Calculated properties

Within PBE0, Cu<sub>2</sub>CdSiO<sub>4</sub> (space group #12) is found to have a unit cell volume (Z = 2) of 186.2 Å³. Ba<sub>2</sub>Ca<sub>4</sub>P<sub>2</sub>SbAs (space group #107) was studied in DFT-PBEsol, where its unit cell volume equals 721.5 Å³ and its number of formula units Z equals 2. Within PET-OMAD-S+D3(BJ) (machine-learned potential), wurtzite indium antimonide (space group #186) is found to have a unit cell volume of 133.4 Å³, a number of formula units Z of 2 and a volume per atom of 33.34 Å³. Ca2Cu3ZnP4 (space group P-4m2) was studied in DFT-r2SCAN, where its unit cell volume (Z = 1) equals 162.5 Å³. BaZrSeS<sub>2</sub> (space group #123) was studied in r²SCAN+rVV10, where its unit cell volume equals 131.9 Å³ and its number of atoms in the cell equals 5. Hg<sub>2</sub>GeTe<sub>4</sub> (space group #82) was studied in HSEsol, where its unit cell volume equals 445.6 Å³ and its number of atoms in the cell equals 14. Within DFT-r2SCAN, Sr5MnN5 (space group C2/m) is found to have a unit cell volume of 929.7 Å³ and a number of atoms in the cell of 44. MgCdTe<sub>2</sub> (space group #156) was studied in PET-MAD-S 1.6 (machine-learned potential), where its unit cell volume equals 137.9 Å³ and its number of formula units Z equals 1. Ba<sub>2</sub>PbHfO<sub>6</sub> (space group #148) was studied in DFT-HSE06, where its unit cell volume (hexagonal axes) equals 449.1 Å³, its number of formula units Z equals 3 and its volume per atom equals 14.97 Å³. Within PET-OMat-S+D3(BJ) (machine-learned potential), Hg3TeSe2 (space group Pm) is found to have a unit cell volume of 376.5 Å³ and a number of atoms in the cell of 12. Within PET-OMAD-S (machine-learned potential), α2-trititanium aluminide is found to have a unit cell volume of 129.0 Å³ and a number of atoms in the cell of 8. strontium orthoplumbate (space group #14) was studied in DFT-PBEsol, where its unit cell volume (Z = 4) equals 473.7 Å³.